Simulation summary

Q: What does PET-OMat-S (machine-learned potential) give for Sc4ZrHg (P4/mmm, tetragonal)?
A: The volume of the conventional unit cell is 140.7 Å³ and the number of formula units Z is 1.

Q: What does r²SCAN+rVV10 give for NdPdI (P-3m1, trigonal)?
A: The volume of the conventional unit cell (Z = 2) is 186.8 Å³ and the volume per atom is 31.13 Å³.

Q: What does r²SCAN+rVV10 give for Bi8Te9 (R-3m, rhombohedral)?
A: The volume of the conventional unit cell (hexagonal axes, 51 atoms) is 1783 Å³.

Q: What does PET-OMat-S (machine-learned potential) give for PbSnCdSe3 (C2, monoclinic)?
A: The volume of the conventional unit cell (12 atoms) is 327.3 Å³.

Q: What does r2SCAN give for B2 RuTi (Pm-3m, cubic)?
A: The volume of the conventional unit cell is 28.93 Å³ and the number of atoms in the cell is 2.

Q: What does PBE give for Lu2Hf5O13 (P1)?
A: The volume of the conventional unit cell (20 atoms) is 238.8 Å³ and the volume per atom is 11.94 Å³.

Q: What does r2SCAN give for RhCu8Zn6 (R-3)?
A: The volume of the conventional unit cell (hexagonal axes, Z = 3) is 580.5 Å³.

Q: What does r2SCAN give for LaPtSb (P63mc)?
A: The volume of the conventional unit cell is 152.9 Å³, the number of formula units Z is 2 and the volume per atom is 25.48 Å³.

Q: What does vdW-DF give for Cs2InH4F (P4/mmm, tetragonal)?
A: The volume of the conventional unit cell (Z = 1) is 193.9 Å³.

Task: estimate the r2SCAN result for NaNd4Se5 (I4/m, tetragonal).
Answer: volume of the conventional unit cell (Z = 2) 530.2 Å³

Q: What does r²SCAN+rVV10 give for scheelite-type lead molybdenum oxide?
A: The volume of the conventional unit cell (Z = 4) is 352.6 Å³.

Task: estimate the PBEsol result for MgZnTe2 (P-4m2).
Answer: volume of the conventional unit cell (4 atoms) 122.5 Å³

Q: What does optB88-vdW give for Sr4TeSI2 (P2/m)?
A: The volume of the conventional unit cell is 288.2 Å³, the number of formula units Z is 1 and the volume per atom is 36.02 Å³.

Task: estimate the PET-OMat-S (machine-learned potential) result for MnVAsSb (P3m1, trigonal).
Answer: volume of the conventional unit cell 72.40 Å³, number of atoms in the cell 4 and volume per atom 18.10 Å³

Task: estimate the PBEsol result for rutile-type zirconium(IV) oxide (P4_2/mnm, tetragonal).
Answer: volume of the conventional unit cell 76.29 Å³, number of formula units Z 2 and volume per atom 12.72 Å³

Task: estimate the PBEsol result for Au8Zn2Ga (C2/m).
Answer: volume of the conventional unit cell 359.6 Å³, number of formula units Z 2 and volume per atom 16.35 Å³

Q: What does r²SCAN+rVV10 give for Cd3Al2Si3P8 (Pc)?
A: The volume of the conventional unit cell is 668.2 Å³ and the number of formula units Z is 2.

Q: What does r2SCAN give for 6H-SrIrO3 (C2/c)?
A: The volume of the conventional unit cell is 762.0 Å³ and the number of atoms in the cell is 60.

Q: What does r²SCAN+rVV10 give for MgCdSe2 (Pmc2_1, orthorhombic)?
A: The volume of the conventional unit cell (8 atoms) is 217.5 Å³.

Task: estimate the PBE+D3(BJ) result for AlB7N8 (Cm, monoclinic).
Answer: volume of the conventional unit cell (32 atoms) 310.0 Å³ and volume per atom 9.686 Å³

Q: What does SOGGA give for V4Pd5Pt3 (C2)?
A: The volume of the conventional unit cell (24 atoms) is 331.7 Å³.

Task: estimate the r2SCAN result for EuTh(BO3)2 (R-3, rhombohedral).
Answer: volume of the conventional unit cell (hexagonal axes) 413.4 Å³ and number of atoms in the cell 30

Task: estimate the PBEsol result for YVCu2Te4 (P2/m, monoclinic).
Answer: volume of the conventional unit cell 203.5 Å³, number of atoms in the cell 8 and volume per atom 25.44 Å³

Q: What does HSE06 give for SrHfPdAs2 (I-4m2, tetragonal)?
A: The volume of the conventional unit cell is 229.8 Å³ and the number of atoms in the cell is 10.